* a-TaBaGeOx (Ta:Ba:Ge = 75:13:12): r²SCAN+rVV10 (remark: a learned potential made the glass) harmonic phonon specific heat at 100 K 0.137 J/(g K), harmonic phonon specific heat at 150 K 0.196 J/(g K), harmonic phonon specific heat at 200 K 0.242 J/(g K), harmonic phonon specific heat at 250 K 0.277 J/(g K), harmonic phonon specific heat at room temperature 0.303 J/(g K), harmonic phonon specific heat at 400 K 0.338 J/(g K)
* a-In–Ge–Si–Se (12 at.% In, 31 at.% Ge, 13 at.% Si and 44 at.% Se): r²SCAN+rVV10 (remark: a learned potential made the glass) harmonic phonon specific heat at 100 K 0.220 J/(g K), harmonic phonon specific heat at 150 K 0.265 J/(g K), harmonic phonon specific heat at 200 K 0.289 J/(g K), harmonic phonon specific heat at 250 K 0.303 J/(g K), harmonic phonon specific heat at room temperature 0.312 J/(g K), harmonic phonon specific heat at 400 K 0.321 J/(g K)
* a-TaGeTiOx (Ta:Ge:Ti = 74:17:9): r²SCAN+rVV10 (remark: a learned potential made the glass) harmonic phonon specific heat at 500 K 0.389 J/(g K), harmonic phonon specific heat at 600 K 0.404 J/(g K)
* a-LaSiAlOx (La:Si:Al = 39:36:25): r²SCAN+rVV10 (remark: a learned potential made the glass) harmonic phonon specific heat at 500 K 0.579 J/(g K), harmonic phonon specific heat at 600 K 0.605 J/(g K)
* a-Si-B-O-N (cation ratio Si:B = 63:37, N/(N+O) = 0.52): r²SCAN+rVV10 (remark: a learned potential made the glass) harmonic phonon specific heat at 100 K 0.211 J/(g K), harmonic phonon specific heat at 150 K 0.366 J/(g K), harmonic phonon specific heat at 200 K 0.510 J/(g K), harmonic phonon specific heat at 250 K 0.637 J/(g K), harmonic phonon specific heat at room temperature 0.748 J/(g K), harmonic phonon specific heat at 400 K 0.921 J/(g K)
* a-Si-Al-O-N (cation ratio Si:Al = 72:28, N/(N+O) = 0.37): r²SCAN+rVV10 (remark: a learned potential made the glass) harmonic phonon specific heat at 500 K 0.975 J/(g K), harmonic phonon specific heat at 600 K 1.04 J/(g K)
* amorphous Al61Ti29La10 oxide: r²SCAN+rVV10 (remark: a learned potential made the glass) harmonic phonon specific heat at 100 K 0.209 J/(g K), harmonic phonon specific heat at 150 K 0.350 J/(g K), harmonic phonon specific heat at 200 K 0.471 J/(g K), harmonic phonon specific heat at 250 K 0.567 J/(g K), harmonic phonon specific heat at room temperature 0.641 J/(g K), harmonic phonon specific heat at 400 K 0.740 J/(g K)
* amorphous Si63H19N18 at 2.310 g/cm³: r²SCAN+rVV10 (remark: a learned potential made the glass) harmonic phonon specific heat at 100 K 0.268 J/(g K), harmonic phonon specific heat at 150 K 0.437 J/(g K), harmonic phonon specific heat at 200 K 0.578 J/(g K), harmonic phonon specific heat at 250 K 0.690 J/(g K), harmonic phonon specific heat at room temperature 0.777 J/(g K), harmonic phonon specific heat at 400 K 0.898 J/(g K)
* Co–B metallic glass (76 at.% Co and 24 at.% B): r²SCAN (remark: a learned potential made the glass) harmonic phonon specific heat at 500 K 0.494 J/(g K), harmonic phonon specific heat at 600 K 0.503 J/(g K)
* Fe–Co–Hf–B metallic glass (63 at.% Fe, 13 at.% Co, 10 at.% Hf and 14 at.% B): r²SCAN (remark: a learned potential made the glass) harmonic phonon specific heat at 500 K 0.379 J/(g K), harmonic phonon specific heat at 600 K 0.385 J/(g K)
* a-SiN (atomic ratio Si:N = 62:38, 2.305 g/cc): r²SCAN+rVV10 (remark: a learned potential made the glass) harmonic phonon specific heat at 100 K 0.219 J/(g K), harmonic phonon specific heat at 150 K 0.384 J/(g K), harmonic phonon specific heat at 200 K 0.523 J/(g K), harmonic phonon specific heat at 250 K 0.634 J/(g K), harmonic phonon specific heat at room temperature 0.722 J/(g K), harmonic phonon specific heat at 400 K 0.843 J/(g K)
* amorphous Ge22Sb22Se34Te22: r²SCAN+rVV10 (remark: a learned potential made the glass) harmonic phonon specific heat at 500 K 0.252 J/(g K), harmonic phonon specific heat at 600 K 0.253 J/(g K)
* a-Zn-In-O (cation ratio Zn:In = 80:20): r²SCAN+rVV10 (remark: a learned potential made the glass) harmonic phonon specific heat at 100 K 0.219 J/(g K), harmonic phonon specific heat at 150 K 0.309 J/(g K), harmonic phonon specific heat at 200 K 0.375 J/(g K), harmonic phonon specific heat at 250 K 0.423 J/(g K), harmonic phonon specific heat at room temperature 0.456 J/(g K), harmonic phonon specific heat at 400 K 0.496 J/(g K)
* a-AlTiHfOx (Al:Ti:Hf = 65:19:16): r²SCAN+rVV10 (remark: a learned potential made the glass) harmonic phonon specific heat at 100 K 0.172 J/(g K), harmonic phonon specific heat at 150 K 0.294 J/(g K), harmonic phonon specific heat at 200 K 0.399 J/(g K), harmonic phonon specific heat at 250 K 0.484 J/(g K), harmonic phonon specific heat at room temperature 0.549 J/(g K), harmonic phonon specific heat at 400 K 0.638 J/(g K)
* amorphous Zr80B20: r²SCAN (remark: a learned potential made the glass) harmonic phonon specific heat at 100 K 0.199 J/(g K), harmonic phonon specific heat at 150 K 0.247 J/(g K), harmonic phonon specific heat at 200 K 0.273 J/(g K), harmonic phonon specific heat at 250 K 0.289 J/(g K), harmonic phonon specific heat at room temperature 0.300 J/(g K), harmonic phonon specific heat at 400 K 0.312 J/(g K)
* Ta–Ca–Fe–Au metallic glass (64 at.% Ta, 16 at.% Ca, 11 at.% Fe and 9 at.% Au): r²SCAN (remark: a learned potential made the glass; the alloy has partly unmixed) harmonic phonon specific heat at 100 K 0.129 J/(g K), harmonic phonon specific heat at 150 K 0.149 J/(g K), harmonic phonon specific heat at 200 K 0.158 J/(g K), harmonic phonon specific heat at 250 K 0.163 J/(g K), harmonic phonon specific heat at room temperature 0.165 J/(g K), harmonic phonon specific heat at 400 K 0.168 J/(g K)